{"formula": "Cu9Al4:Au,Sn (11 Au_Cu per 36 Cu sites, 3 Sn_Al per 16 Al sites)", "xc": "r²SCAN", "volume change on forming from the elements [%]": -4.54, "heat of formation [eV/atom]": -0.223, "energy above competing phases [eV/atom]": 0.010}
{"formula": "tetragonal SnCrAlO6", "sg": "P42nm", "xc": "r²SCAN+U", "energy above hull [meV/atom]": 117, "states at Fermi level [per eV per atom]": 0.06, "unenhanced Sommerfeld coefficient [mJ/(mol K²)]": 1.26, "density [g/cm³]": 5.39, "formation energy with spin-orbit coupling [eV/atom]": -2.176}
{"formula": "cubic Mn4Sr3Ge4", "sg": "I-43m", "xc": "r²SCAN", "energy above hull [meV/atom]": 80, "cohesive energy [eV/atom]": 3.54, "states at Fermi level [per eV per atom]": 0.15, "unenhanced Sommerfeld coefficient [mJ/(mol K²)]": 3.8, "density [g/cm³]": 5.16}
{"formula": "AgBi2F12", "sg": "P-1", "xc": "r²SCAN+rVV10", "vibrational entropy (50 K) [J/(mol K)]": 60, "vibrational entropy (100 K) [J/(mol K)]": 156, "vibrational entropy (200 K) [J/(mol K)]": 315, "vibrational entropy (298 K) [J/(mol K)]": 435, "vibrational entropy (600 K) [J/(mol K)]": 674, "vibrational entropy (1000 K) [J/(mol K)]": 860}
{"formula": "CoSn2 with Pd substituted for 4 of the 8 Co atoms", "xc": "r²SCAN", "volume change on forming from the elements [%]": -13.47, "heat of formation [eV/atom]": -0.1801, "energy above competing phases [eV/atom]": 0.0336}
{"formula": "monoclinic Nb2SrO6", "sg": "C2/m", "observed": "Nb2SrO6 (P21/c): heat capacity = 170.2 J/(mol K) (298.15 K), standard entropy = 173.9 J/(mol K) (298.15 K, low-temperature heat capacity)", "xc": "PBEsol", "lowest optical phonon at the zone centre (negative if imaginary) [cm⁻¹]": 107.7, "mean electronic relative permittivity": 4.173, "mean linear thermal expansion coefficient at 300 K [10⁻⁶/K]": 3.876, "mean Grüneisen parameter at 300 K": 0.489, "heat capacity at constant pressure at 300 K [J/(mol K)]": 172.62, "entropy at 298.15 K [J/(mol K)]": 189.36}
{"formula": "triclinic Au3RuP3", "sg": "P-1", "xc": "PET-MAD, harmonic, on a structure that the potential relaxed and DFT didn't", "ratio of the lowest phonon gap's upper edge to its lower (1 if there is no gap) by a learned potential": 1, "zero-point energy by a learned potential [meV per atom]": 35.9, "vibrational entropy at 298 K by a learned potential [J/(mol K)]": 240.1}
{"formula": "orthorhombic Ga4Pt2Sr", "sg": "Pnma", "xc": "r²SCAN", "energy above hull [meV/atom]": 50, "cohesive energy [eV/atom]": 4.23, "states at Fermi level [per eV per atom]": 0.37, "unenhanced Sommerfeld coefficient [mJ/(mol K²)]": 6.16, "density [g/cm³]": 9.82, "formation energy with spin-orbit coupling [eV/atom]": -0.716}
{"formula": "cubic Rh3W", "sg": "Pm-3m", "xc": "PBEsol+DMFT", "electronic heat capacity coefficient γ [mJ/(mol K²)]": 8.236}
{"formula": "triclinic CoCaP2O7", "sg": "P-1", "xc": "r²SCAN+U", "isochoric heat capacity (50 K) [J/(mol K)]": 25, "isochoric heat capacity (100 K) [J/(mol K)]": 76, "isochoric heat capacity (200 K) [J/(mol K)]": 142, "isochoric heat capacity (298 K) [J/(mol K)]": 182, "isochoric heat capacity (600 K) [J/(mol K)]": 238, "isochoric heat capacity (1000 K) [J/(mol K)]": 260}
{"formula": "orthorhombic V5Zr5Si6", "sg": "Amm2", "xc": "r²SCAN", "energy above hull [meV/atom]": 90, "cohesive energy [eV/atom]": 5.73, "states at Fermi level [per eV per atom]": 0.56, "unenhanced Sommerfeld coefficient [mJ/(mol K²)]": 21.3, "density [g/cm³]": 5.73}
{"formula": "Fe3Ir", "sg": "P63/mmc", "case": "+3% biaxial strain in the (0001) plane, other dimensions held", "xc": "PBEsol+DMFT", "electronic heat capacity coefficient γ [mJ/(mol K²)]": 20.708}